Gd2LuSbO7 [#74] by r2SCAN meta-GGA → Gd 5d orbital occupancy per atom 1.1, centroid of the occupied Gd 5d PDOS (E_VBM = 0) -3.00 eV, Gd 4f orbital occupancy per atom 7.1, centroid of the occupied Gd 4f PDOS (E_VBM = 0) -3.10 eV, Lu 5d orbital occupancy per atom 1.2, centroid of the occupied Lu 5d PDOS (E_VBM = 0) -3.00 eV
Tl4AtCl3 [#65] by r2SCAN+rVV10 → Tl 6s orbital occupancy per atom 1.9, centroid of the occupied Tl 6s PDOS (E_VBM = 0) -4.14 eV, Tl 6p orbital occupancy per atom 0.8, At 6p orbital occupancy per atom 5.1, centroid of the occupied At 6p PDOS (E_VBM = 0) -1.63 eV, Cl 3p orbital occupancy per atom 5.5